Formula	Space group	Theory	Result
hexagonal Ag₂Ca	P6/mmm	DFT-r2SCAN	imaginary part of the interband dielectric function at 3 eV 3.0; imaginary part of the interband dielectric function at 5 eV 4.1
SrRh2P2	I4/mmm	DFT-r2SCAN	imaginary part of the interband dielectric function at 0.5 eV 35; imaginary part of the interband dielectric function at 0.75 eV 21; imaginary part of the interband dielectric function at 1 eV 17; imaginary part of the interband dielectric function at 1.25 eV 15; imaginary part of the interband dielectric function at 1.5 eV 12; imaginary part of the interband dielectric function at 2 eV 11